GaBa$_2$GeAs in Pmmn / r²SCAN+rVV10 / energy above the hull (EAH): 44 meV/atom / cohesive energy: 3.83 eV atom⁻¹ / electronic density of states at the Fermi level N(E$_F$): 0.06 per eV per atom / bare electronic specific heat coefficient γ: 0.75 mJ/(mol K²) / density: 5.23 g/cm3
Ga$_3$FeSc$_3$Ge$_2$ in P-62m, -2% biaxial strain in the (10-10) plane / PBEsol+DMFT / Sommerfeld coefficient γ: 8.550 mJ/(mol K²)
monoclinic AgCuGa2Te2Se2 in C2 / r²SCAN+rVV10 / Cv (T = 50 K): 81.6 J/(mol K) / Cv (T = 100 K): 144.0 J/(mol K) / Cv (T = 200 K): 181.6 J/(mol K) / Cv (T = 298 K): 191.2 J/(mol K) / Cv (T = 600 K): 197.6 J/(mol K) / Cv (T = 1000 K): 198.4 J/(mol K)
L12 Ir$_3$Ta / DFT-r2SCAN / mass-specific heat capacity at 300 K: 0.129 J/(g K) / molar electronic heat capacity C$_e$: 0.8 J/(mol K)